Calculated properties

With DFT (r2SCAN), we obtain for MgTa2N4 [R-3] a unit-cell volume (hexagonal axes, 126 atoms) of 1945 Å³ and a volume per atom of 15.44 Å³.
With DFT-PBEsol, we obtain for Zr4PdZn [P4/mmm, #123] a volume of the conventional unit cell (Z = 1) of 116.9 Å³ and a volume per atom of 19.48 Å³.
Calculations on Mo2NiCuAl4 [Amm2, #38] with PET-OMat-S (machine-learned potential) yield a volume of the unit cell (Z = 2) of 223.4 Å³.
Calculations on VCr3Mn4 [Pmmm] with DFT (r2SCAN) yield a conventional cell volume (8 atoms) of 111.6 Å³.
With rVV10, we obtain for BiInTe3 [R3m, #160] a conventional cell volume (hexagonal axes, Z = 3) of 515.8 Å³.
Calculations on YRhIrGa2 [I-4m2, #119] with DFT (r2SCAN) yield a unit cell volume (Z = 2) of 176.7 Å³ and a volume per atom of 17.67 Å³.
Calculations on Ti2RuRh [Fm-3m, #225] with DFT (r2SCAN) yield a conventional cell volume (16 atoms) of 232.6 Å³.
Calculations on Sn [Fm-3m] with r²SCAN+rVV10 yield a unit-cell volume of 107.3 Å³ and a number of atoms in the cell of 4.